Calculations on Pt4Ni4Ga in I4/mmm with PBEsol yield a density of states within about 0.2 eV of the Fermi energy of 1.229 states/eV per atom, a spin polarization near E_F of -14.83 %, a Hill shear modulus of 92.41 GPa, a Young's modulus E in the Hill approximation of 246.1 GPa, an elastic stiffness coefficient c11 of 380.2 GPa and an elastic stiffness coefficient c12 of 150.3 GPa.
With r2SCAN-L, we obtain for Ti6CrSb2 in Amm2 (remark: doubtful: the average over energy may be far from the value at the Fermi level itself, and can even change the other way) a density of states within about 0.2 eV of the Fermi energy of 1.075 states/eV per atom.
Calculations on Zr3Ti3Ga2 in P-6m2 with PBEsol (remark: doubtful: the average over energy may be far from the value at the Fermi level itself, and can even change the other way) yield a density of states within about 0.2 eV of the Fermi energy of 0.925 states/eV per atom.
With LDA, we obtain for IrAg2Cu2Al5 in Cm a density of states within about 0.2 eV of the Fermi energy of 0.285 states/eV per atom.
Calculations on Cu8SnGe in P422 (uniaxial [110] strain of +0.5%) with mBEEF yield a density of states within about 0.2 eV of the Fermi energy of 0.244 states/eV per atom.
With r²SCAN, we obtain for the (110) surface of Sc5IrZn4 in P4/mmm (9.3 Å film) a density of states within about 0.2 eV of the Fermi energy of 0.844 states/eV per atom.
Calculations on the Zr5In (010) surface in Cmmm (slab thickness = 20.4 Å) with HSE06 yield a density of states within about 0.2 eV of the Fermi energy of 1.091 states/eV per atom.
With PBEsol, we obtain for EuAuAs in P63/mmc (remark: doubtful) a density of states within about 0.2 eV of the Fermi energy of 1.135 states/eV per atom.
With HISS, we obtain for ScHf3N4 in Pm-3m a density of states within about 0.2 eV of the Fermi energy of 0.189 states/eV per atom.
With r²SCAN, we obtain for La4CuIn3 in Pmm2 (uniaxial [010] strain of -1%) a density of states within about 0.2 eV of the Fermi energy of 0.862 states/eV per atom, an energy relative to the unstrained structure of 0.397 meV atom⁻¹ and a uniaxial stress (tension positive) of -0.369 GPa.
With r2SCAN+SOC, we obtain for CuTa2Sb3 in P-4m2 a density of states within about 0.2 eV of the Fermi energy of 0.492 states/eV per atom.
With rVV10, we obtain for Mg3MnN2O in P4/mmm a density of states within about 0.2 eV of the Fermi energy of 0.282 states/eV per atom, a spin polarization near E_F of 37.87 % and a highest spin magnetic moment among all atomic sites of 2.721 Bohr magnetons.
Calculations on Cr5Si in P-3m1 with mBEEF yield a density of states within about 0.2 eV of the Fermi energy of 0.797 states/eV per atom.
Calculations on Cu2Sb in Fm-3m with OFR2 yield a density of states within about 0.2 eV of the Fermi energy of 0.368 states/eV per atom and a mean Fermi velocity ⟨v_F⟩ of 9.143 10⁵ m/s.
With HSE06, we obtain for TaNbGe in I4mm (on the lattice of TaNbSn) a density of states within about 0.2 eV of the Fermi energy of 0.338 states/eV per atom and a mean Fermi velocity ⟨v_F⟩ of 6.145 10⁵ m/s.
With vdW-DF3-opt2, we obtain for MgLaNi2Ga2 in P-3m1 (+0.8% biaxial strain in the (0001) plane) a density of states within about 0.2 eV of the Fermi energy of 0.638 states/eV per atom, an energy relative to the unstrained structure of 1.271 meV atom⁻¹ and a direction-averaged in-plane stress σ_ip (positive for tension) of 1.528 GPa.